Q: What does r2SCAN give for monoclinic LiVO2F2 (#11)?
A: The density of states effective mass for electrons is 5.6 m_e, the CB effective density of states at 300 K is 3.3e+20 per cm³, the energy distance from the lowest conduction band to the next is 0.02 eV, the effective mass of holes is 2.1 m_e, the density of states effective mass of holes is 7.7 m_e and the effective density of states at the valence band edge at 300 K is 5.3e+20 per cm³.

Q: What does r2SCAN give for tetragonal Sc4SbTe3 (#139)?
A: The calculated density is 5.57 g cm⁻³, the E_compound − E_competing phases is 52 meV per atom, the atomisation energy per atom is 4.43 eV per atom and the density of states at the Fermi energy is 0.58 per eV per atom.

Task: estimate the r2SCAN+U result for monoclinic NaBa4Pu3O12 (#12).
Answer: formation energy relative to the convex hull 0.0 meV per atom and calculated density 7.54 g cm⁻³

Task: estimate the r2SCAN+rVV10 result for CrMoSe2S2 (P-6m2) (remark: may be too low, without LO-TO splitting).
Answer: phonon cut-off frequency ν_max 463 1/cm

Task: estimate the HSE06 result for the (100) surface of TbO(OH) (P21/m) (ending in H over 2 O, from the bulk band edges) (remark: 4f levels left out).
Answer: CBM depth below vacuum 0.38 eV

Task: estimate the r2SCAN result for ScTiRu2 (Fm-3m).
Answer: ratio of absorption cross-section to particle volume for a small sphere suspended in water at wavelengths of 400 to 700 nm 8.6 μm²/μm³ and ratio of absorption cross-section to particle volume for a small sphere suspended in water at wavelengths of 700 to 1350 nm 6.2 μm²/μm³

Q: What does r2SCAN with HSE06 band edges give for Sb_Sn in kesterite Cu2ZnSnS4?
A: The ZPL (h⁺ capture at q = 0) is 0.67 eV, the relaxation energy for hole capture in charge state 0 is 0.14 eV, the average phonon energy ⟨ħω⟩ for hole trapping at a defect of charge 0 is 29 meV, the lower bound to the Huang-Rhys S factor for hole capture at a centre in charge state 0 is 4.7, the classical energy barrier for hole capture by multiphonon emission at charge 0 is 0.52 eV and the luminescence peak if a centre of charge 0 captures a hole radiatively is 0.53 eV.

Q: What does r2SCAN+rVV10 give for monoclinic C4H4BrN2O3Rb (#14)?
A: The bulk modulus B_0 is 17 GPa.

Task: estimate the r2SCAN with HSE06 band edges result for F_S in orthorhombic AgInS2 (Wyckoff position 4a (0.09, 0.13, 0.38)) (remark: further charges may be stable).
Answer: (+/-) thermodynamic transition level above the valence band edge 1.52 eV and (+/-) thermodynamic transition level below the conduction band edge 0.08 eV

Q: What does r2SCAN give for monoclinic C6H6ClN3 (#14)?
A: The bandgap (r2SCAN, SOC not included) is 3.06 eV.

Q: What does HSE06 give for monoclinic Cu2CdSiO4 (#12)?
A: The frequency of the lowest Γ-point optical mode (negative values denote imaginary frequencies) is 95.54 1/cm.

Task: estimate the r2SCAN+rVV10 result for monoclinic Cs2CaAg2(SCN)6·2H2O (#14).
Answer: formation energy -0.47 eV per atom

Task: estimate the r2SCAN result for tetragonal Cd4BeS5 (#82).
Answer: electron effective mass in the ab plane 0.21 m_e and effective electron mass in the c direction 0.20 m_e

Q: What does HSE06 give for cubic WPtAgAl (#216)?
A: The bulk modulus B_0 is 199 GPa.

Q: What does r2SCAN+rVV10 with HSE06 band edges give for the V3Sn(110)/SrTiO3(110) interface (remark: this method failed a lab check: a barrier's change between two metals on one substrate)?
A: The barrier height Φ_Bn is 0.0881 eV and the barrier height Φ_Bp is 3.25 eV.

Task: estimate the r2SCAN+rVV10 result for Si0.53Y0.34Ca0.07Sr0.06O1.3N0.266 glass (remark: a learned potential made the glass).
Answer: mass density (ρ) 3.761 g cm⁻³, E-modulus 98.9 GPa, avg. CN of cations 5.16, mean nearest-neighbour bond distance 2.087 Å and per-atom formation energy -3.02 eV per atom

Q: What does r2SCAN+rVV10 give for monoclinic AlRhS3 (#11)?
A: The formation energy is -0.88 eV per atom.

Q: What does r2SCAN give for cubic La4Zn2O (#227)?
A: The volume is 25.2 Å³/atom.

Q: What does PET-OMat-S (machine-learned potential) give for HfCuSi2 (P4/nmm) (+2.4% biaxial strain in the (001) plane, other dimensions held)?
A: The frequency of the lowest Γ-point optical mode (negative values denote imaginary frequencies) is 92.60 1/cm.

Task: estimate the r2SCAN result for Sc3IrGa2 (P4/mmm).
Answer: electric field gradient V_zz at Ga 0.39 ×10²¹ V/m², gallium electric field gradient (EFG) asymmetry parameter 0.00, absolute value of eQV_zz/h at the gallium nucleus 1.63 MHz and highest nuclear quadrupole resonance frequency of gallium 0.815 MHz

Q: What does HSE06 + SOC give for electron carriers in rhombohedral CaHfO3 (#148)?
A: The thermoelectric power (TEP) at 300 K with doping of 1e+18 per cubic centimetre is -401 uV/K, the thermoelectric power (TEP) at 300 K with doping of 1e+19 per cubic centimetre is -211 uV/K, the thermoelectric power (TEP) at 300 K with doping of 1e+20 per cubic centimetre is -72 uV/K and the thermoelectric power (TEP) at 300 K with doping of 1e+21 per cubic centimetre is -93 uV/K.

Q: What does r2SCAN with HSE06 band edges give for V_Mg in monoclinic MgBe2S3 (#9) (at the chemical potential limit most favorable to the defect) (remark: further charges may be stable)?
A: The E_f(q = +2, E_F = E_VBM) is 0.51 eV, the E_f(q = 0, E_F = E_VBM) is 2.13 eV, the E_f(q = -1, E_F = E_VBM) is 3.30 eV and the E_f(q = -2, E_F = E_VBM) is 5.39 eV.

Task: estimate the r2SCAN and r2SCAN+rVV10 result for Mg5TeSe4 (I-4m2).
Answer: high-frequency dielectric constant 4.42, ionic dielectric constant 2.38, index of refraction (n) 2.10, birefringence 0.000, normal-incidence reflectance below the band gap 0.126 and electronic polarizability α_e 34.9 Å³ per formula unit

Task: estimate the r2SCAN result for tetragonal AgAl2S4 (#111) ((001) biaxial strain, ε = +0.5%).
Answer: near-Fermi-level density of states (DOS, window half-width ≈ 0.2 eV) 0.628 states/eV per atom, E_strain 0.368 meV per atom and mean biaxial stress (tension positive) 0.434 GPa